Calculated properties

When FePt2B (Pnma) is calculated with SOGGA (remark: another spin order may be lower), the total magnetization per formula unit is 2.81 μB. We ran DFT (r2SCAN) on PtGeS (R3) and found that its total magnetization per formula unit is 0.00 μB. When InZr3S6 (P21/m) is calculated with DFT (r2SCAN), the total magnetization per formula unit is 0.00 μB. We ran DFT (PBEsol) on HfFeGa2 (Cmcm) (remark: another spin order may be lower) and found that its total magnetization per formula unit is 1.07 μB. We ran DFT-LDA on Th7Ru3 (P63mc) and found that its total magnetization per formula unit is 0.00 μB. When CuGePSe (Pca21) is calculated with DFT (r2SCAN), the total magnetization per formula unit is 0.00 μB. We ran TPSS on CoPd2Ni (Cm) (remark: another spin order may be lower) and found that its total magnetization per formula unit is 3.30 μB. When CaIrF6 (C2/m) is calculated with r2SCAN+rVV10, the total magnetization per formula unit is 0.00 μB. When MnCoAs (P4/nmm) is calculated with DFT (PBEsol) (remark: other calculations of this phase find no net moment), the total magnetization per formula unit is 3.11 μB. We ran r2SCAN+rVV10 on Sr2ZrRuO6 (P4/mmm) (remark: not the ground state) and found that its total magnetization per formula unit is 2.15 μB. When FeNiO2 (P4/mmm) is calculated with DFT-LDA (remark: another spin order may be lower), the total magnetization per formula unit is 5.20 μB. We ran DFT (r2SCAN) on NaMg11Hf11TiB48 (P6/mmm) and found that its total magnetization per formula unit is 0.00 μB. When Na2NiRhGe2 (P-4m2) is calculated with DFT (PBEsol), the total magnetization per formula unit is 0.00 μB. We ran DFT (r2SCAN) on Mg63Zn8GeN48 (P3) and found that its total magnetization per formula unit is 0.00 μB. We ran DFT (r2SCAN) on BaIn2Te4 (I422) and found that its total magnetization per formula unit is 0.00 μB. We ran r2SCAN+rVV10 on In2TeS2 (I41md) and found that its total magnetization per formula unit is 0.00 μB. When alpha-boric oxide is calculated with r2SCAN0, the total magnetization per formula unit is 0.00 μB. We ran DFT-LDA on Fe7Al (I4/mmm) and found that its total magnetization per formula unit is 12.32 μB. We ran DFT (r2SCAN) on manganese aluminum (P4/mmm) (remark: other calculations of this phase find no net moment) and found that its total magnetization per formula unit is 2.67 μB. We ran DFT (r2SCAN) on yttrium sesquisulfide (P63/m) and found that its total magnetization per formula unit is 0.00 μB. We ran vdW-DF2 on FeGe(OH)6 (P1) and found that its total magnetization per formula unit is 0.00 μB. We ran DFT (r2SCAN) on NaSn2 (C2/m) and found that its total magnetization per formula unit is 0.00 μB. When Ti3CdC2 (P-3m1) is calculated with DFT (r2SCAN), the total magnetization per formula unit is 0.00 μB. We ran DFT (PBE) on D019 WCo3 and found that its total magnetization per formula unit is 0.9 μB.